Calculated properties

| Crystal | Space group | System | Functional | Result |
|---|---|---|---|---|
| Pb2CdUO8 | Pmmm | (211) surface | r2SCAN meta-GGA | surface ionization energy 5.33 eV |
| (11-1) ordered AgTe0.5Se0.5S surface | Cc | terminated by 0.5 Ag (out of AgSe) over S, from the bulk band edges | HSE06 hybrid DFT | surface ionization energy 5.79 eV |
| (311) Sr2MnZrO6 surface | Fm-3m | terminated by O (out of SrO3) over Mn, SrO3 and Zr, from the bulk band edges | HSE06 hybrid DFT | surface ionization energy 6.82 eV |
| (010) ordered Sn0.4Ge0.6S0.4Se0.6 surface | Cm | d_slab = 7.9 Å | WC | surface ionization energy 4.62 eV |
| BeSiAsP | Cc | (001) surface, ending in half a plane of AsP over BeSi, from the bulk band edges | HSE06 hybrid DFT | surface ionization energy 6.02 eV |
| (010) ordered Cd0.5Hg0.5S surface | Pmc2_1 | d_slab = 14.3 Å | DFT (PBEsol) | surface ionization energy 5.80 eV |
| (001) ZrVO4 surface | I4_1/a | - | r2SCAN meta-GGA | surface ionization energy 5.28 eV |
| Zn4Te3Se | P-43m | (110) surface, ending in Zn2Te2 over Zn2TeSe, from the bulk band edges | HSE06 hybrid DFT | surface ionization energy 5.77 eV |
| (110) Mg2CdSeS2 surface | Cmc2_1 | terminated by MgS over CdSe, from the bulk band edges | r2SCAN+rVV10 | surface ionization energy 6.74 eV |
| (011) Na2Pd3O4 surface | Immm | terminated by Pd over O, from the bulk band edges | r2SCAN meta-GGA | surface ionization energy 4.18 eV |
| CaTiF5 | C2/c | (001) surface, ending in half a plane of CaF over F, from the bulk band edges | HSE06 hybrid DFT | surface ionization energy 6.61 eV |
| Hf2TiS4Se2 | - | neutral Se-on-S antisite (next to 2 Hf and 1 Ti) in a sheet, 27-atom cell | HSEsol | ionization potential 6.31 eV |
| (210) ordered AlSb0.75As0.25 surface | P-43m | terminated by a half-occupied layer of Al over Al and SbAs, from the bulk band edges | r2SCAN+rVV10 | surface ionization energy 4.96 eV |
| Sr3Al2As4 | C2/c | (001) surface, ending in half a plane of Sr over AlAs, from the bulk band edges | HSE06 hybrid DFT | surface ionization energy 3.76 eV |
| Ta2O5 | Pbam | (021) surface, ending in O over TaO, from the bulk band edges | r2SCAN meta-GGA | surface ionization energy 9.17 eV |
| (010) Sc2S3 surface | Fddd | terminated by Sc2S3 over Sc2S3, from the bulk band edges | HSE06 hybrid DFT | surface ionization energy 6.14 eV |